Calculated properties

We ran AM05 on stannite copper cadmium tin selenide and found that its unit cell volume (16 atoms) is 387.5 Å³.